Simulation summary

Calculations on orthorhombic tungsten(VI) oxide (#63) with GGA-PBE yield a unit cell volume of 229.7 Å³ and a number of formula units Z of 4.
With r2SCAN meta-GGA, we obtain for tetragonal Hf2SiGeO8 (#119) a cell volume V of 266.6 Å³, a number of formula units Z of 2 and a volume per atom of 11.11 Å³.
Calculations on tetragonal niobyl phosphate (#135) with r2SCAN meta-GGA yield a volume of the conventional unit cell of 803.0 Å³ and a number of atoms in the cell of 56.
With GGA-PBEsol, we obtain for tetragonal ordered In0.2Al0.8P (#119) a volume of the unit cell of 427.2 Å³ and a number of atoms in the cell of 20.
Calculations on BaIrBi2 (Cmcm) with PET-OMat-S (machine-learned potential) yield a unit-cell volume of 493.1 Å³ and a number of atoms in the cell of 16.
With SCAN, we obtain for Mg2ZnO3 (P3m1) (remark: doubtful: the cell isn't fully relaxed) a cell volume V of 140.7 Å³ and a number of atoms in the cell of 12.
Calculations on orthorhombic TiTaSi2 (#25) with MACE-MPA-0 (machine-learned potential) yield a volume of the unit cell of 60.67 Å³, a number of formula units Z of 1 and a volume per atom of 15.17 Å³.
Calculations on orthorhombic Nb2Mo2CN2 (#44) with r2SCAN+SOC yield a volume of the conventional unit cell of 161.5 Å³ and a number of formula units Z of 2.
With r2SCAN meta-GGA, we obtain for Ba3ReN4H (I4/mcm) a cell volume of 659.9 Å³ and a number of atoms in the cell of 36.
With PET-MAD-S 1.6 (machine-learned potential), we obtain for Hg2Ge2P3As (C2) a conventional cell volume of 369.7 Å³ and a number of formula units Z of 2.
Calculations on monoclinic RuRhCo3 (#8) with PET-OMat-S (machine-learned potential) yield a volume of the conventional unit cell of 119.7 Å³ and a number of atoms in the cell of 10.
With r2SCAN+D3(BJ)-ATM, we obtain for LaHfNbO6 (P-31c) a volume of the conventional unit cell of 256.0 Å³ and a number of formula units Z of 2.
With r2SCAN meta-GGA, we obtain for orthorhombic V2NbTa2C5 (#44) a cell volume V (Z = 2) of 207.4 Å³.
With r2SCAN+U, we obtain for monoclinic BaCoP2O7 (#14) a unit cell volume (Z = 4) of 598.0 Å³.
Calculations on trigonal InGa5P6 (#156) with GFN1-xTB (tight binding) yield a conventional cell volume (12 atoms) of 275.1 Å³.
Calculations on BaSi2 (P4332) with rVV10 yield a unit cell volume of 312.2 Å³ and a number of formula units Z of 4.
Calculations on monoclinic lithium hafnate (#15) with HSE06 hybrid DFT yield a unit cell volume of 240.0 Å³ and a number of formula units Z of 4.
Calculations on tetragonal ordered Sc0.5In0.5N (#123) with PW91 yield a cell volume of 49.31 Å³, a number of atoms in the cell of 4 and a volume per atom of 12.33 Å³.
Calculations on orthorhombic copper germanium telluride (#44) with r2SCAN meta-GGA yield a volume of the unit cell of 321.2 Å³ and a number of atoms in the cell of 12.
With r2SCAN meta-GGA, we obtain for monoclinic SrHf3O7 (#8) a conventional cell volume of 281.6 Å³ and a number of atoms in the cell of 22.
With MACE-MPA-0 (machine-learned potential), we obtain for Si4Ge3C (P-43m) a unit cell volume (8 atoms) of 146.8 Å³.
With r2SCAN meta-GGA, we obtain for orthorhombic RhNiCu2Al4 (#38) a unit cell volume (Z = 2) of 203.4 Å³ and a volume per atom of 12.71 Å³.
With r2SCAN meta-GGA, we obtain for orthorhombic Y2Zn3Si (#26) a volume of the unit cell of 233.9 Å³ and a number of formula units Z of 2.
Calculations on cubic Hf2Ni3Al5 (#225) with r2SCAN meta-GGA yield a unit cell volume of 1771 Å³, a number of atoms in the cell of 120 and a volume per atom of 14.76 Å³.